Na(NH₃)I in P2₁/m | r2SCAN+rVV10 | distance to the convex hull: 7 meV atom⁻¹ | E_coh: 3.13 eV/atom | volumetric mass density: 2.74 g cm⁻³ | heat of formation with spin-orbit effects included: -0.726 eV/atom
rhombohedral bismuth(011̄2) grown on tetragonal BaZrN₂(001) | r2SCAN+rVV10 (remark: this method failed a lab check: work of separation) | work of separation: 0.63 J/m²